DFT results

With DFT (r2SCAN), we obtain for Bi2SrO4 (R-3m) a conventional cell volume (hexagonal axes) of 412.4 Å³ and a number of atoms in the cell of 21. With CHGNet 0.3.0 (machine-learned potential), we obtain for GaScO3 (Cm) a conventional cell volume (Z = 4) of 232.9 Å³. With SevenNet-l3i5+D3(BJ) (machine-learned potential), we obtain for ordered CdS0.2Se0.8 (R3m) a conventional cell volume (hexagonal axes, 30 atoms) of 840.2 Å³. With r2SCAN+rVV10, we obtain for SnPbPoTe (R3m) a conventional cell volume (hexagonal axes) of 410.5 Å³, a number of formula units Z of 3 and a volume per atom of 34.21 Å³. With PET-MAD-S 1.6 (machine-learned potential), we obtain for AlGaP2 (P3m1) a conventional cell volume of 81.72 Å³ and a number of formula units Z of 1. With hybrid DFT (HSE06), we obtain for Pb2CdSeTe2 (C2/m) a conventional cell volume of 747.2 Å³, a number of formula units Z of 4 and a volume per atom of 31.13 Å³. Calculations on PaMoO4 (I41md) with DFT (r2SCAN) yield a conventional cell volume of 329.5 Å³ and a number of formula units Z of 4. With DFT-PBEsol, we obtain for Cu5Ni (P4/mmm) a conventional cell volume (6 atoms) of 66.94 Å³ and a volume per atom of 11.16 Å³. With DFT-PBEsol, we obtain for zinc-blende SnC (F-43m) a conventional cell volume of 127.6 Å³ and a number of atoms in the cell of 8. Calculations on Al3MgLaO7 (Cmm2) with DFT (r2SCAN) yield a conventional cell volume (Z = 4) of 597.1 Å³. With DFT-PBEsol, we obtain for Ag3I2ClBr6 (C2/m) a conventional cell volume (24 atoms) of 696.8 Å³. Calculations on BaBiO2I (Cmcm) with DFT-PBE yield a conventional cell volume of 526.0 Å³, a number of atoms in the cell of 20 and a volume per atom of 26.30 Å³. Calculations on AlAgPdHf (F-43m) with DFT-PBEsol yield a conventional cell volume (16 atoms) of 266.2 Å³. Calculations on InZr2B (P63/mmc) with MACE-MPA-0 (machine-learned potential) yield a conventional cell volume of 154.3 Å³ and a number of atoms in the cell of 8. Calculations on AlMoV4 (P4/mmm) with r2SCAN+rVV10 yield a conventional cell volume of 83.02 Å³, a number of atoms in the cell of 6 and a volume per atom of 13.84 Å³. With DFT (LDA), we obtain for Ag3K2CsSb2 (R-3m) a conventional cell volume (hexagonal axes, Z = 3) of 706.3 Å³. Calculations on cubic CdCsCl3 with DFT-PBEsol yield a conventional cell volume of 141.6 Å³, a number of atoms in the cell of 5 and a volume per atom of 28.31 Å³. Calculations on SbGaPAs (R3m) with DFT (LDA) (remark: doubtful: it relaxed to a cell whose proportions differ from the given one's by over 8%) yield a conventional cell volume (hexagonal axes) of 311.4 Å³, a number of atoms in the cell of 12 and a volume per atom of 25.95 Å³. With hybrid DFT (HSE06), we obtain for Ca2HgNBi (P4/mmm) a conventional cell volume (5 atoms) of 111.8 Å³. With r2SCAN+rVV10, we obtain for Al3BiTe3 (C2221) a conventional cell volume of 891.5 Å³ and a number of atoms in the cell of 28. With rigid-ion Morse (force field), we obtain for rock-salt CaO (Fm-3m) a conventional cell volume of 108.9 Å³ and a number of formula units Z of 4. With DFT (r2SCAN), we obtain for L21 GaTaCo2 a conventional cell volume of 206.6 Å³ and a number of formula units Z of 4. With DFT (r2SCAN), we obtain for BiBa2At (R-3m) a conventional cell volume (hexagonal axes) of 587.4 Å³, a number of formula units Z of 3 and a volume per atom of 48.95 Å³. With DFT (r2SCAN), we obtain for β-Ta2N a conventional cell volume of 119.5 Å³ and a number of formula units Z of 3.